First-principles data

We ran DFT (PBE) on VSr<sub>2</sub>ScO<sub>6</sub> (P4/mmm, tetragonal) and found that its unit cell volume (10 atoms) is 127.5 Å³.
We ran HSE06+D3 on LiHgI3 (Cmc21) and found that its unit cell volume is 653.4 Å³, its number of formula units Z is 4 and its volume per atom is 32.67 Å³.
We ran MACE-MPA-0 (machine-learned potential) on NbN (P6<sub>3</sub>mc, hexagonal) and found that its cell volume is 51.85 Å³ and its number of formula units Z is 2.
When Hg<sub>2</sub>SSe (P3m1, trigonal) is calculated with Stillinger-Weber (force field), the volume of the unit cell is 106.3 Å³ and the number of formula units Z is 1.
We ran r2SCAN meta-GGA on RbThTcN4 (P21/m) and found that its volume of the unit cell is 279.3 Å³, its number of formula units Z is 2 and its volume per atom is 19.95 Å³.
When Hf<sub>3</sub>CSb (Cmcm, orthorhombic) is calculated with r2SCAN meta-GGA, the conventional cell volume is 359.6 Å³ and the number of atoms in the cell is 20.
When W5Co2MnNi2 (P4/mmm) is calculated with MACE-MPA-0 (machine-learned potential), the cell volume (10 atoms) is 133.3 Å³.
When LaRhP (P-6m2) is calculated with DFT (PBEsol), the cell volume V (3 atoms) is 60.16 Å³ and the volume per atom is 20.05 Å³.
When AlBeB (F-43m, cubic) is calculated with PET-OMat-S (machine-learned potential), the cell volume V is 122.2 Å³, the number of formula units Z is 4 and the volume per atom is 10.18 Å³.
We ran MS2 on GaMnSe<sub>2</sub>Cl (P2/m, monoclinic) (remark: not the ground state) and found that its cell volume V is 115.9 Å³ and its number of formula units Z is 1.
When α-Ge is calculated with DFT-LDA, the conventional cell volume is 174.8 Å³ and the number of atoms in the cell is 8.
We ran SCAN+rVV10 on Ge<sub>2</sub>SnSSe<sub>5</sub> (Cm, monoclinic) and found that its cell volume is 429.1 Å³, its number of formula units Z is 2 and its volume per atom is 23.84 Å³.
When Al<sub>2</sub>Co<sub>4</sub>MnSc (P4/mmm, tetragonal) is calculated with DFT (PBEsol), the volume of the conventional unit cell (8 atoms) is 95.60 Å³ and the volume per atom is 11.95 Å³.
We ran WC on AuPtCa<sub>2</sub> (P4/mmm, tetragonal) and found that its cell volume is 87.04 Å³ and its number of atoms in the cell is 4.
We ran DFT (PBE) on Sr2OI2 (Cmmm) and found that its unit cell volume (10 atoms) is 319.3 Å³.
We ran r²SCAN+rVV10 on InB<sub>2</sub>P<sub>3</sub> (Fmm2, orthorhombic) and found that its unit cell volume (24 atoms) is 461.0 Å³.
We ran r2SCAN meta-GGA on CdAs<sub>2</sub> (I4<sub>1</sub>22, tetragonal) and found that its cell volume V is 304.8 Å³, its number of atoms in the cell is 12 and its volume per atom is 25.40 Å³.
When ordered Sn<sub>0.5</sub>Ge<sub>0.5</sub> (Imm2, orthorhombic) is calculated with GFN1-xTB (tight binding), the cell volume (16 atoms) is 452.9 Å³ and the volume per atom is 28.30 Å³.
When CsCl-type AgSc is calculated with PET-OMAD-S (machine-learned potential), the cell volume V is 38.62 Å³ and the number of formula units Z is 1.
We ran SOGGA11 on MgPb<sub>3</sub>Se<sub>4</sub> (R-3m, rhombohedral) and found that its unit cell volume (hexagonal axes, Z = 3) is 635.4 Å³.
When VTaO<sub>5</sub> (I4mm, tetragonal) is calculated with optB88-vdW, the unit cell volume is 241.9 Å³, the number of formula units Z is 2 and the volume per atom is 17.28 Å³.
We ran DFT-LDA on ordered Ge<sub>0.25</sub>Sn<sub>0.75</sub>C (Pmm2, orthorhombic) and found that its conventional cell volume is 119.0 Å³ and its number of atoms in the cell is 8.
We ran r2SCAN meta-GGA on CdTe (P3m1, trigonal) and found that its unit cell volume (Z = 10) is 705.2 Å³.
We ran HSE06 hybrid DFT on V<sub>5</sub>Nb (Cmmm, orthorhombic) and found that its unit cell volume is 167.2 Å³ and its number of formula units Z is 2.